Crystal  Symmetry  System  Functional  Remark  Formation energy [eV per atom]
Cs4SnO4  P-43n, no. 218  -  r2SCAN meta-GGA  -  -1.59
MgYNi2Bi2  P-3m1, no. 164  -  AM05  -  -0.33
Pt2CuZn  Cmmm, no. 65  -  r2SCAN meta-GGA  -  -0.42
MgTi2Mo  P4/mmm, no. 123  -  HSE06 hybrid DFT  doubtful: it includes the strain energy of another functional's geometry  -0.01
PbZn4Se3Te2  R3m, no. 160  -  PET-MAD-S 1.6 (machine-learned potential)  -  -0.64
Al5GaPBi2Sb3  Cm, no. 8  -  DFT (PBEsol)  -  -0.08
K2ZnZrS4  P2/m  -  vdW-DF3-opt1  -  -1.40
Au2Zn3  P-3m1, no. 164  -  r2SCAN meta-GGA  -  -0.21
In4Se5S3  Cm  Cm order with 52% unlike pairs  vdW-DF2  doubtful: it includes the strain energy of another functional's geometry  -0.30
BaPd3Al2  P6/mmm, no. 191  -  r2SCAN meta-GGA  -  -0.80
SrRuO3  Pnma, no. 62  -  r2SCAN meta-GGA  -  -2.05
BaCoCr2O8  C2/m  -  r2SCAN+U  -  -2.04
ErMn3Fe3Sn6  P6mm  -  r2SCAN meta-GGA  -  -0.12
K3Y3ZrS8  R-3m, no. 166  -  r2SCAN+rVV10  -  -2.12
CsNaTiO3  Cmcm, no. 63  -  r2SCAN meta-GGA  -  -2.64
Hf6TiN7  I4/mmm, no. 139  -  MACE-MPA-0 (machine-learned potential)  -  -1.81
MnCoNi10  C2/m  -  optB86b-vdW  doubtful: it includes the strain energy of another functional's geometry  -0.03
Ba4Au3Ge20  Pm-3n, no. 223  -  r2SCAN+rVV10, corrected for spin-orbit coupling  -  -0.38
MgCdCo2O4  Cmmm, no. 65  -  HSE06 hybrid DFT  doubtful: it includes the strain energy of another functional's geometry  -1.69
Zn4P2Te  Fd-3m, no. 227  -  r2SCAN+rVV10  -  -0.25
Rb4HfO4  P-1, no. 2  -  r2SCAN meta-GGA  -  -2.22
AgCu2I4  P-42m, no. 111  -  DFT-LDA  doubtful: it includes the strain energy of another functional's geometry  -0.42
SnZrS2Se2  C2/m  -  BEEF-vdW  -  -0.85
Sr10(AsO4)6S  P-3, no. 147  -  r2SCAN meta-GGA  -  -2.52